DFT results

| Compound | Symmetry | Method | Powder d_eff [pm/V] | Largest second-harmonic generation d coefficient for all-parallel polarisations [pm/V] | Miller coefficient [pm/V] |
|---|---|---|---|---|---|
| SrCaZnP₂ | Cmc2₁ | r²SCAN | 15.9 | 23.8 | 0.043 |
| β-ZnP₂O₆ | - | r²SCAN | 0.26 | 0.41 | 0.081 |